Ge1 Sb4 Zn4 in P$\bar{4}$3m by r2SCAN+D4 => enthalpy of formation 0.09 eV per atom
Cr1 O6 Sc1 Te1 in P321 by r²SCAN => enthalpy of formation -2.28 eV per atom
In4 Sn1 Te7 in P$\bar{3}$m1 by vdW-DF2 => enthalpy of formation -0.24 eV per atom
β-KBiSe$_{2}$ by r2SCAN+rVV10 => enthalpy of formation -0.93 eV per atom
Rh2 Sn1 V1 in I4/mmm, on the r2SCAN structure by RPA (remark: from white Sn) => enthalpy of formation -0.49 eV per atom
Mo2 Np1 O6 in P4$_{2}$/mnm by r2SCAN+U => enthalpy of formation -2.48 eV per atom
F1 Sb1 Sr2 in R$\bar{3}$m by r²SCAN => enthalpy of formation -2.03 eV per atom
Ge1 Ru4 Ti1 Zn2 in P4/mmm by HSE => enthalpy of formation -0.39 eV per atom
Ge3 O5 in P2$_{1}$/c by r²SCAN => enthalpy of formation -1.54 eV per atom
Nb4 Se8 Si1 in R3m by r²SCAN => enthalpy of formation -0.89 eV per atom
Na1 Ru1 S2 in P$\bar{3}$m1 by RPA@r2SCAN => enthalpy of formation -0.76 eV per atom
Ni1 Pd5 Si3 in I$\bar{4}$m2 by r2SCAN+rVV10 => enthalpy of formation -0.56 eV per atom
Cr1 N4 Nb1 Ta2 in R3m by GGA-PBEsol (remark: doubtful: this method may have relaxed the cell to another structure than the given one) => enthalpy of formation -0.97 eV per atom
Au1 Sn1 Te2 Tl1 in P2/c by r2SCAN+rVV10 => enthalpy of formation -0.19 eV per atom
CeMn3B2 in P6/mmm by SOGGA => enthalpy of formation -0.35 eV per atom
delafossite AgInO2 in R-3m by rev-vdW-DF2 => enthalpy of formation -1.14 eV per atom
CuP3 in P-4m2, no spin by r2SCAN+rVV10 => enthalpy of formation 0.00 eV per atom
ordered K$_{2.5}$Na$_{0.5}$P in P6$_{3}$/mmc by r2SCAN+rVV10 => enthalpy of formation -0.33 eV per atom
Mg2 Sc2 Y3 in Cmmm by r²SCAN => enthalpy of formation 0.02 eV per atom
As1 Cu1 Ge1 Te1 in P2$_{1}$/c by r²SCAN => enthalpy of formation -0.05 eV per atom
Ag2 Cr1 O3 in Pnna by PBE+U => enthalpy of formation -1.05 eV per atom
Ge7Si in P-43m by LDA (remark: doubtful: it includes the strain energy of another functional's geometry) => enthalpy of formation 0.01 eV per atom
ordered In$_{0.5}$Al$_{0.25}$Ga$_{0.25}$S in P1 by PET-OMAD-S (machine-learned potential) => enthalpy of formation -0.68 eV per atom
Na4GaNp3S8 in R-3m by r²SCAN => enthalpy of formation -1.65 eV per atom
Au1 Cd1 Rb1 S2 in Pcca by r2SCAN+rVV10 => enthalpy of formation -0.83 eV per atom
B1 Ga2 Lu1 Ru2 in P4/mmm by LDA => enthalpy of formation -0.54 eV per atom
Al1 Bi2 Cr1 O6 in R3 by HSE => enthalpy of formation -1.89 eV per atom
KMnCl$_{3}$ (potassium manganese trichloride) in Pnma by r2SCAN+U => enthalpy of formation -1.90 eV per atom; vs observed: KMnCl3 (phase not stated): formation enthalpy -223.4 kcal/mol (298 K, solution calorimetry)
Be1 Co6 Ta6 in R$\bar{3}$m by r²SCAN => enthalpy of formation -0.17 eV per atom
GeSb3 in R-3m by HSE (remark: doubtful: it includes the strain energy of another functional's geometry) => enthalpy of formation 0.11 eV per atom
Ga2 Ge1 N4 Zn1 in I$\bar{4}$2m by PET-MAD-S 1.6+D3(BJ) (machine-learned potential) => enthalpy of formation -0.57 eV per atom
KFeF$_{4}$ (potassium tetrafluoroferrate(III)) in Cmcm by r2SCAN+U => enthalpy of formation -2.84 eV per atom